First-principles data

r²SCAN run on Pt₂Pd₄Mg [C2/m] finished: conventional cell volume = 211.3 Å³, number of atoms in the cell = 14
rVV10 run on Cr2Se3S [Cm] (remark: doubtful) finished: unit-cell volume = 460.6 Å³, number of atoms in the cell = 24
rigid-ion Morse (force field) run on SrCaZr2O6 [P4/mmm] finished: cell volume V = 142.1 Å³, number of atoms in the cell = 10
HSE06+D3(BJ) run on Mo₃VS₂Se₆ [P3m1] finished: cell volume V = 218.5 Å³, number of atoms in the cell = 12
DFT-LDA run on PdCu2Sn4 [R-3m] finished: unit cell volume (hexagonal axes, Z = 3) = 414.3 Å³, volume per atom = 19.73 Å³
r2SCAN+rVV10 run on TaI₃Br [C2/m] finished: volume of the unit cell = 1389 Å³, number of formula units Z = 8
MACE-MPA-0 (machine-learned potential) run on BiNaS₂ [Fdd2] finished: conventional cell volume (32 atoms) = 785.4 Å³, volume per atom = 24.54 Å³
r2SCAN+D4 run on WO₃ [Cmcm] finished: unit cell volume = 199.7 Å³, number of atoms in the cell = 16, volume per atom = 12.48 Å³
r²SCAN run on TlAlP₂ [I4̄2d] finished: unit-cell volume (Z = 4) = 378.0 Å³
PBE+D3(BJ) run on NbLuSe₆ [Pm] finished: unit cell volume = 177.9 Å³, number of atoms in the cell = 8
r²SCAN run on InPtZr [P6̄2m] finished: volume of the unit cell (9 atoms) = 176.0 Å³, volume per atom = 19.56 Å³
r2SCAN+D3(BJ) run on As₂Se₃ [C2/m] finished: unit cell volume (Z = 4) = 481.1 Å³